crystal  space group  system  method  remark  result
HfPd3  Pm-3m  point defect Ti_{Hf}, 1 of 8 replaced  r²SCAN  doubtful: the run may have ended in a false, metastable or unconverged electronic or spin state  spin polarization around the Fermi energy 48.78 %; net spin magnetic moment per cell 0.786 μ_B; maximum spin magnetic moment on a single atom 0.741 μ_B
V2AlO6  C2/m  -  r²SCAN  -  spin polarization around the Fermi energy 99.56 %; maximum spin magnetic moment on a single atom 0.536 μ_B
GdFeO3-type LaTiO3  -  point defect Ru_{Ti}, 1 of 8 replaced  r²SCAN  -  spin polarization around the Fermi energy 79.97 %